Co1 In1 Ir1 S4 (space group Cm) by r²SCAN+rVV10 -> total spin moment per formula unit 1.00 μB
Al1 Rh2 Zn1 (space group P4/mmm) by r2SCAN -> magnetic moment 0.00 μB per formula unit
Co3 Mo1 Ru4 (space group Cmm2) by r2SCAN (remark: another spin order may be lower) -> magnetic moment 3.91 μB/formula unit
Hf3Al3C5 (space group P63/mmc) by r2SCAN -> magnetic moment per formula unit 0.00 μB
Hg2 O1 (space group P21/c) by r2SCAN -> M_tot 0.00 μB per formula unit
CaCu3V4O12 (space group Im-3) by PBE -> net magnetic moment 0.50 μB per formula unit
spinel CdCr2S4 (space group Fd-3m) by PW91 -> total magnetic moment 6.00 μB/formula unit
F3 Rb1 V1 (space group P63cm) by r²SCAN+U -> total magnetic moment per formula unit 0.00 μB